At the PBEsol level, cubic Co3PuC in #221 shows a cell volume (Z = 1) of 57.92 Å³.

At the HSE06 level, MnPd4Pt in C2/m (remark: not the ground state) shows a cell volume of 180.7 Å³, a number of atoms in the cell of 12 and a volume per atom of 15.06 Å³.

At the r²SCAN+rVV10 level, HP3-silicon disulfide shows a cell volume (12 atoms) of 260.4 Å³.

At the r2SCAN level, trigonal magnesium niobate (MgNb2O6) in #143 shows a cell volume of 101.1 Å³, a number of formula units Z of 1 and a volume per atom of 11.23 Å³.

According to PET-OMat-S (machine-learned potential), ilmenite-type MnNiO3 in R-3 (remark: not the ground state) has a cell volume (hexagonal axes, Z = 6) of 297.0 Å³ and a volume per atom of 9.902 Å³.

According to PBEsol, monoclinic AlGa2N3 in #8 has a cell volume (Z = 4) of 265.5 Å³.

At the r2SCAN level, orthorhombic CaVO3 in Pnma shows a cell volume (Z = 4) of 213.2 Å³.

At the PET-OMat-S (machine-learned potential) level, IrRh3 in Cmmm shows a cell volume of 113.1 Å³ and a number of formula units Z of 2.